Simulation summary

| formula | symmetry | case | functional | remark | result |
|---|---|---|---|---|---|
| polar orthorhombic HfO2 | No. 29 | Ru(i) center | HSE06 | further charges may be stable | E(0/2-) - E_VBM 4.85 eV; E_CBM - E(0/2-) 1.23 eV |
| alpha-Al2O3 | R-3c | Ge on Al's site next to La on Al's site | r2SCAN | - | E(3+/2+) - E_VBM -0.49 eV; E(2+/+) - E_VBM -0.10 eV; E(+/-) - E_VBM 4.83 eV |
| K2Te3 | Pnma | As on Te's site, site 4c at 0.38 0.25 0.19 | HSE06 | - | acceptor ionization energy (0/-) 0.95 eV; E_CBM - E(0/-) 0.31 eV |
| α-quartz SiO2 | P3221 | F on O's site next to interstitial F | PBE0 | - | E(0/2-) - E_VBM 7.46 eV |
| monoclinic ZrO2 | - | (F(i) + C(O)) complex | PBE0 | C_O–F_i(+4) can rearrange into a lower defect; C_O–F_i(+3) can rearrange into a lower defect; C_O–F_i can rearrange into a lower defect | E(4+/3+) - E_VBM 2.35 eV |